{"formula": "NaLi₄Ag₃F₁₂", "sg": "Im-3, #204", "xc": "r²SCAN", "Curie temperature [K]": 3.0, "TMF [K]": 3.7, "Weiss temperature [K]": 3.7, "bandwidth of the spin-wave dispersion [meV]": 3.9}
{"formula": "Li₂VOF₄", "sg": "Cc, #9", "xc": "r2SCAN+U", "Curie temperature [K]": 2.4, "TMF [K]": 8.1, "Weiss temperature [K]": 8.1, "bandwidth of the spin-wave dispersion [meV]": 8.2, "quadratic spin-wave dispersion coefficient [meV Å²]": 3.7, "micromagnetic exchange stiffness [pJ/m]": 0.02}